Within r²SCAN, cubic ordered Mg₀.₂₅Zn₀.₇₅Se (P4̄3m, no. 215) is found to have a band gap at 300 K in r2SCAN of 1.92 eV.